{"formula": "BaRh2Sb", "sg": "R-3m", "xc": "r²SCAN+rVV10", "volume of the conventional unit cell (hexagonal axes) [Å³]": 291.2, "number of formula units Z": 3, "volume per atom [Å³]": 24.27}
{"formula": "Lu12Pd7", "sg": "Im-3", "xc": "r²SCAN", "cell volume [Å³]": 884.3, "number of atoms in the cell": 38}
{"formula": "cubic AgPd6Gd", "sg": "Fm-3m", "xc": "r²SCAN", "cell volume [Å³]": 525.4, "number of formula units Z": 4, "volume per atom [Å³]": 16.42}
{"formula": "Rh2AlInO8", "sg": "P-1", "xc": "GGA-PBEsol", "unit-cell volume (12 atoms) [Å³]": 127.3}